DFT results

r2SCAN+rVV10 gives Mo2N (dimolybdenum nitride) (space group P6_3/mmc, #194) a unit cell volume (6 atoms) of 71.70 Å³ and a volume per atom of 11.95 Å³.